First-principles data

Compound	Symmetry	Method	Result
tetragonal AgAlS2(110)/α-CaF2(110) interface, fit 3	-	r2SCAN+rVV10	work of separation 0.844 J/m²; d_min (film–substrate) 1.73 Å; interfacial dipole 2.68 eV
C14H14N2S3	P-1	r2SCAN+rVV10	24 component of the elastic stiffness tensor in Voigt notation -4.4 GPa; 25 component of the elastic stiffness tensor in Voigt notation 2.5 GPa; 26 component of the elastic stiffness tensor in Voigt notation -6.3 GPa; 34 component of the elastic stiffness tensor in Voigt notation -1.3 GPa; 35 component of the elastic stiffness tensor in Voigt notation -3.8 GPa; 36 component of the elastic stiffness tensor in Voigt notation 0.1 GPa